Simulation summary

Crystal & Symmetry & Case & measured & Functional & Remark & Result \\
\hline
Mg4TiN4 & P-1 & at 300 K & - & r2SCAN & - & κ_L along a 13 W/(m·K); lattice thermal conductivity along the b axis 13 W/(m·K); phonon thermal conductivity parallel to c 12 W/(m·K) \\
Mg2TeO5 & C2/c, monoclinic & 300 K & - & r2SCAN & - & phonon thermal conductivity (κ_ph) 10 W/(m·K); κ_lat without phonon-isotope scattering 11 W/(m·K); κ_lat (grain size 100 nm) 6.7 W/(m·K); phonon thermal diffusivity 3.9 mm²/s; volumetric heat capacity at constant volume 2.69 MJ/(m³ K); C_v-weighted anharmonic phonon linewidth as % of frequency 1.5 \\
Zn2Ge3O8 & P4332 & at 300 K & - & r2SCAN & - & phonon thermal conductivity (κ_ph) 11 W/(m·K); κ_lat without phonon-isotope scattering 11 W/(m·K); κ_lat (grain size 100 nm) 4.4 W/(m·K); phonon thermal diffusivity 3.9 mm²/s; volumetric heat capacity at constant volume 2.79 MJ/(m³ K); C_v-weighted anharmonic phonon linewidth as % of frequency 1.4 \\
RhPTe & P213, cubic & 600 K & - & r2SCAN & - & phonon thermal conductivity (κ_ph) 11 W/(m·K); κ_lat without phonon-isotope scattering 11 W/(m·K); κ_lat (grain size 100 nm) 6.3 W/(m·K); phonon thermal diffusivity 5.2 mm²/s; volumetric heat capacity at constant volume 2.17 MJ/(m³ K); C_v-weighted anharmonic phonon linewidth as % of frequency 0.69 \\
MnFeS2 & P-4m2, tetragonal & 600 K & - & r²SCAN+rVV10 & - & phonon thermal conductivity (κ_ph) 4.4 W/(m·K); κ_lat without phonon-isotope scattering 4.4 W/(m·K); κ_lat (grain size 100 nm) 3.3 W/(m·K); phonon thermal diffusivity 2.1 mm²/s; volumetric heat capacity at constant volume 2.13 MJ/(m³ K); C_v-weighted anharmonic phonon linewidth as % of frequency 3.9 \\
LiBaZr2F11 & I4/m, tetragonal & 300 K & - & r2SCAN & - & κ_L along a 2.4 W/(m·K); lattice thermal conductivity along the b axis 2.4 W/(m·K); phonon thermal conductivity parallel to c 1.4 W/(m·K) \\
Co4MnSe8 & F-43m, cubic & 300 K & - & r2SCAN & metallic, and in good metals electrons carry most of the heat; the lattice part leaves out scattering by electrons, so may be too high & phonon thermal conductivity (κ_ph) 8.4 W/(m·K); κ_lat without phonon-isotope scattering 8.6 W/(m·K); κ_lat (grain size 100 nm) 4.2 W/(m·K); phonon thermal diffusivity 4.2 mm²/s; volumetric heat capacity at constant volume 1.99 MJ/(m³ K); C_v-weighted anharmonic phonon linewidth as % of frequency 0.68 \\
zinc phosphorus trisulfide (Zn2P2S6) & R-3, rhombohedral & 300 K & - & r²SCAN+rVV10 & - & phonon thermal conductivity (κ_ph) 1.5 W/(m·K); κ_lat without phonon-isotope scattering 1.5 W/(m·K); κ_lat (grain size 100 nm) 1.1 W/(m·K); phonon thermal diffusivity 0.80 mm²/s; volumetric heat capacity at constant volume 1.81 MJ/(m³ K); C_v-weighted anharmonic phonon linewidth as % of frequency 6.8 \\
Sm2MoO6 & C2/c & at 600 K & - & r2SCAN & - & κ_L along a 1.7 W/(m·K); lattice thermal conductivity along the b axis 1.6 W/(m·K); phonon thermal conductivity parallel to c 2.0 W/(m·K) \\
calcium zirconate (CaZrO3) & R3c, rhombohedral & 300 K & CaZrO3 (Pnma): thermal conductivity = 4.6 W/(m K) (commercial dielectric ceramic grade) & r2SCAN & - & phonon thermal conductivity (κ_ph) 8.7 W/(m·K); κ_lat without phonon-isotope scattering 8.8 W/(m·K); κ_lat (grain size 100 nm) 5.5 W/(m·K); phonon thermal diffusivity 3.5 mm²/s; volumetric heat capacity at constant volume 2.50 MJ/(m³ K); C_v-weighted anharmonic phonon linewidth as % of frequency 1.9 \\
vanadium nitride (VN) & I41md, tetragonal & 300 K & VN (Fm-3m): thermal conductivity = 11.3 W/(m K) (293 K, zero porosity); VN (cubic, Fm-3m): thermal conductivity = 11 W/(m K) (298 K) & r2SCAN & - & κ_L along a 140 W/(m·K); lattice thermal conductivity along the b axis 140 W/(m·K); phonon thermal conductivity parallel to c 100 W/(m·K) \\
ordered InAs0.25P0.75 & Amm2, orthorhombic & 300 K & - & r²SCAN+rVV10 & - & κ_L along a 36 W/(m·K); lattice thermal conductivity along the b axis 32 W/(m·K); phonon thermal conductivity parallel to c 34 W/(m·K) \\